Computed values

With DFT-r2SCAN, we obtain for La2Cu3AlGe4 (space group P-4m2, #115) a nearest neighbours (Cu–Ge) of 2.43 Å, a nearest neighbours (Al–Ge) of 2.57 Å and a nearest neighbours (La–Ge) of 3.23 Å.
Calculations on LiPbI3 (space group P2_1/m, #11) with r2SCAN+rVV10 yield a nearest neighbours (Li–I) of 2.73 Å and a nearest neighbours (Pb–I) of 3.19 Å.